Simulation summary

According to r²SCAN+rVV10, monoclinic Y3ZnTe (space group C2/m) has a N(E_F) with SOC of 0.54 per eV per atom.
According to r2SCAN, trigonal ScMg2Au3 (space group P-3m1) has a N(E_F) with SOC of 0.40 per eV per atom.
According to r2SCAN, tetragonal Sc2Pt3CuSi4 (space group P-4m2) has a N(E_F) with SOC of 0.44 per eV per atom and a cohesive energy with SOC of 5.51 eV atom⁻¹.
At the r2SCAN level, tetragonal LaAu3In4 (space group P4/mmm) shows a N(E_F) with SOC of 0.41 per eV per atom.
According to r2SCAN, hexagonal HfZrAu2Ga2 (space group P-6m2) has a N(E_F) with SOC of 0.29 per eV per atom.
According to r2SCAN, tetragonal PuFeC2 (space group P4/nmm) has a N(E_F) with SOC of 0.47 per eV per atom.
According to r2SCAN, orthorhombic Ti3Sn (space group Cmcm) has a N(E_F) with SOC of 0.72 per eV per atom.
According to r2SCAN, tetragonal Y4RuAu3 (space group P4/mmm) has a N(E_F) with SOC of 0.57 per eV per atom.
At the r2SCAN level, tetragonal La2ScIr4Sb3 (space group P-4m2) shows a N(E_F) with SOC of 0.55 per eV per atom.
According to r²SCAN+rVV10, orthorhombic NaPu2Te3 (space group Immm) has a N(E_F) with SOC of 1.18 per eV per atom.
At the r2SCAN level, tetragonal Ta5B2As (space group I4/mcm) shows a N(E_F) with SOC of 0.17 per eV per atom.
At the r2SCAN level, cubic MgFeRhIr (space group F-43m) shows a N(E_F) with SOC of 0.36 per eV per atom and a cohesive energy with SOC of 4.82 eV atom⁻¹.
At the r2SCAN level, tetragonal MnPt2Ag (space group P4/mmm) shows a N(E_F) with SOC of 0.41 per eV per atom.
At the r2SCAN level, monoclinic Rh6Pt (space group C2/m) shows a N(E_F) with SOC of 1.30 per eV per atom and a cohesive energy with SOC of 5.26 eV atom⁻¹.
According to r2SCAN, Sc2Ir5ZnB2 (space group P4/mbm) has a N(E_F) with SOC of 0.27 per eV per atom and a cohesive energy with SOC of 6.21 eV atom⁻¹.
According to r²SCAN+rVV10, tetragonal CaIrBi2 (space group P4/nmm) has a N(E_F) with SOC of 0.45 per eV per atom.